Simulation summary

crystal; space group; theory; volumetric mass density [g/cm³]; energy relative to competing phases [meV per atom]; E_coh [eV atom⁻¹]
Ta2SrCs2O7; C2/c, No. 15; r²SCAN; 5.48; 110; 6.10